Calculated properties

Within r2SCAN+U, Na$_{2}$CaMn$_{3}$Si$_{6}$O$_{18}$ in P1 is found to have a shear modulus of 50 GPa and a Young's modulus of 127 GPa. La6Mg23P in Fm-3m was studied in r²SCAN, where its shear modulus equals 22.1 GPa, its Young's modulus equals 56.2 GPa, its Poisson ratio equals 0.27, its density equals 3.02 g/cm³, its hydrostatic bulk modulus equals 40.7 GPa and its universal anisotropy index equals 1.2.